First-principles data

r²SCAN predicts that RuBi₃Sr₂O₁₂ [C2/m] has an energy gain ΔE of the spin-spiral (SS) state vs. the lowest collinear state of 0.0 meV per magnetic atom, a deviation from collinearity of the nearest mutually rotated spins in the spin spiral of 0.00 degrees and a turn angle per unit length of the magnetic spiral of 0 ° per nm.